r2SCAN run on SrCuZn2Al (Imm2) finished: shear modulus = 28.7 GPa, Young's modulus = 74.6 GPa, Poisson ratio = 0.30, density = 5.24 g/cm³, hydrostatic bulk modulus = 61.7 GPa, universal anisotropy index = 0.97
r2SCAN run on Zr3Nb2Ga3 (#193) finished: shear modulus = 80.8 GPa, Young's modulus = 202 GPa, Poisson ratio = 0.25, density = 7.35 g/cm³, hydrostatic bulk modulus = 136 GPa, universal anisotropy index = 0.03
r2SCAN run on Ti3MoMn2 (#123) finished: shear modulus = 36.5 GPa, Young's modulus = 97.7 GPa, Poisson ratio = 0.34, density = 6.27 g/cm³, hydrostatic bulk modulus = 101 GPa, universal anisotropy index = 0.63
r2SCAN run on La2Mn4GeSiC2 (#38) finished: shear modulus = 66 GPa, Young's modulus = 159 GPa
r2SCAN run on Nb4SiC3 MAX phase finished: shear modulus = 136 GPa, Young's modulus = 345 GPa, Poisson ratio = 0.27, density = 7.19 g/cm³, hydrostatic bulk modulus = 252 GPa, universal anisotropy index = 0.62
r2SCAN run on TiNbPt2 (Cmmm) finished: shear modulus = 108 GPa, Young's modulus = 279 GPa, Poisson ratio = 0.29, density = 14 g/cm³, hydrostatic bulk modulus = 226 GPa, universal anisotropy index = 0.92
r2SCAN run on YMg3Ir (#11) finished: shear modulus = 17.4 GPa, Young's modulus = 47.5 GPa, Poisson ratio = 0.36, density = 5.36 g/cm³, hydrostatic bulk modulus = 58.0 GPa, universal anisotropy index = 7.9
r2SCAN run on MnRh4CuGa2 (#123) finished: shear modulus = 86.1 GPa, Young's modulus = 227 GPa, Poisson ratio = 0.32, density = 10.4 g/cm³, hydrostatic bulk modulus = 207 GPa, universal anisotropy index = 0.84
r2SCAN run on Ba3Zn5 (#194) finished: shear modulus = 13.9 GPa, Young's modulus = 36.4 GPa, Poisson ratio = 0.31, density = 5.55 g/cm³, hydrostatic bulk modulus = 31.6 GPa, universal anisotropy index = 0.15
r2SCAN+U+rVV10 run on TlMo2O2Cl7 (#2) finished: shear modulus = 8.2 GPa, Young's modulus = 21.4 GPa, Poisson ratio = 0.30, density = 3.96 g/cm³, hydrostatic bulk modulus = 17.8 GPa, universal anisotropy index = 2.5
r2SCAN run on Fe5Pt (#65) finished: shear modulus = 69.8 GPa, Young's modulus = 187 GPa, Poisson ratio = 0.34, density = 10.4 g/cm³, hydrostatic bulk modulus = 191 GPa, universal anisotropy index = 1.4
r2SCAN run on CaAu8Zn4 (I4/mmm) finished: shear modulus = 22.9 GPa, Young's modulus = 64.3 GPa, Poisson ratio = 0.41, density = 13.7 g/cm³, hydrostatic bulk modulus = 112 GPa, universal anisotropy index = 1.3
r2SCAN+rVV10 run on Sr2SnGeTe4 (#10) finished: shear modulus = 25.8 GPa, Young's modulus = 64.3 GPa, Poisson ratio = 0.24, density = 5.45 g/cm³, hydrostatic bulk modulus = 41.9 GPa, universal anisotropy index = 1.9
r2SCAN+rVV10 run on (NH4)2InCl5·H2O (#62) finished: shear modulus = 10 GPa, Young's modulus = 26 GPa
r2SCAN run on H-phase Ti2AlN finished: shear modulus = 130 GPa, Young's modulus = 310 GPa; vs measured: shear modulus 120 GPa (211 MAX phase), Young's modulus 285 GPa (211 MAX phase)
r2SCAN run on Pd7Sn4 (P3121) finished: shear modulus = 42 GPa, Young's modulus = 113 GPa
r2SCAN+rVV10 run on Ca5Se4S (#71) finished: shear modulus = 38.5 GPa, Young's modulus = 93.9 GPa, Poisson ratio = 0.22, density = 3.62 g/cm³, hydrostatic bulk modulus = 55.5 GPa, universal anisotropy index = 0.37
r2SCAN+U run on LiWF6 (#2) finished: shear modulus = 18.3 GPa, Young's modulus = 40.0 GPa, Poisson ratio = 0.09, density = 4.92 g/cm³, hydrostatic bulk modulus = 13.8 GPa, universal anisotropy index = 1.3
r2SCAN run on LaNi2Ga (#166) finished: shear modulus = 31.5 GPa, Young's modulus = 84.7 GPa, Poisson ratio = 0.35, density = 7.43 g/cm³, hydrostatic bulk modulus = 91.2 GPa, universal anisotropy index = 1.6
r2SCAN run on KAgZrS3 (#63) finished: shear modulus = 23 GPa, Young's modulus = 57 GPa
r2SCAN run on K2ZrH6 (#40) finished: shear modulus = 21.2 GPa, Young's modulus = 53.1 GPa, Poisson ratio = 0.25, density = 2.46 g/cm³, hydrostatic bulk modulus = 34.3 GPa, universal anisotropy index = 0.68
r2SCAN run on Zr6CuIn2 (#189) finished: shear modulus = 52.0 GPa, Young's modulus = 134 GPa, Poisson ratio = 0.29, density = 7.09 g/cm³, hydrostatic bulk modulus = 106 GPa, universal anisotropy index = 0.04
r2SCAN+rVV10 run on SrCaSb4 (Pm) finished: shear modulus = 19.2 GPa, Young's modulus = 48.8 GPa, Poisson ratio = 0.27, density = 5.61 g/cm³, hydrostatic bulk modulus = 33.1 GPa, universal anisotropy index = 1.9
r2SCAN run on ScTiRh4Al2 (#123) finished: shear modulus = 69.4 GPa, Young's modulus = 186 GPa, Poisson ratio = 0.34, density = 8.06 g/cm³, hydrostatic bulk modulus = 196 GPa, universal anisotropy index = 1.1